In2AlAsSe3 (Cm) by r2SCAN with spin–orbit coupling (remark: The undoped crystal's own electrons and holes change the coefficient by 10 μV/K or more up to 10¹⁸ per cm³ at 900 K, and the second set's often at heavier doping and lower temperature too. Those values hang on the gap, and on giving electrons and holes the same relaxation time. r2SCAN usually makes a gap too narrow. HSE06 gives these bands a gap of 1.36 eV) -> intrinsic electrical conductivity in the most conductive direction divided by the relaxation time at 600 K 0.0012 ×10¹⁸ per Ω m s, intrinsic electrical conductivity in the most conductive direction divided by the relaxation time at 900 K 0.038 ×10¹⁸ per Ω m s, undoped conductivity-to-relaxation-time ratio in the second most conductive principal direction at 600 K 0.00085 ×10¹⁸ per Ω m s, undoped conductivity-to-relaxation-time ratio in the second most conductive principal direction at 900 K 0.028 ×10¹⁸ per Ω m s, undoped electrical conductivity over relaxation time along the third principal axis at 600 K 0.00051 ×10¹⁸ per Ω m s, undoped electrical conductivity over relaxation time along the third principal axis at 900 K 0.016 ×10¹⁸ per Ω m s